DFT results

| formula | space group | theory | result |
|---|---|---|---|
| Sr2HgPAs | Cmc21 | PBEsol | cell volume (Z = 4) 541.3 Å³; volume per atom 27.07 Å³ |
| ScMnAu4 | C2/m | MACE-MPA-0 (machine-learned potential) | cell volume (Z = 2) 216.8 Å³ |
| cubic ordered V3Ge0.5Si0.5 | Pm-3, no. 200 | SevenNet-0 (machine-learned potential) | cell volume 106.6 Å³; number of atoms in the cell 8 |
| trigonal ordered Sn0.25Si0.75O2 | P3, no. 143 | SevenNet-0+D3(BJ) (machine-learned potential) | cell volume 209.7 Å³; number of atoms in the cell 12 |